First-principles data

Formula  Space group  System  Functional  Surface electron affinity [eV]  observed
Li2(BH4)(NH2)  R-3  (01-12) surface, ending in H (out of HN) over half a plane of H, H, N (out of HN) and LiH4, from the bulk band edges  DFT-HSE06  1.23  -
barium bismuth tantalate (BaBi2Ta2O9)  I4/mmm, no. 139  (101) face, terminated by half a layer of O, with TaO, O and O beneath, from the bulk band edges  DFT-r2SCAN  3.59  -
orthorhombic Ag2SO4  Fddd  (010) surface, ending in 2 O over Ag, from the bulk band edges  DFT-HSE06  4.21  -
C6H12Cl2GeSe2(010)  Cmc21, no. 36  H-terminated, with GeCSe2 beneath, from the bulk band edges  r²SCAN+rVV10  1.94  -
chalcopyrite copper indium sulfide(110)  I-42d, no. 122  S-terminated, with CuIn beneath, from the bulk band edges  DFT-r2SCAN  4.80  CuInS2 (chalcopyrite, I-42d): surface electron affinity = 4.04 eV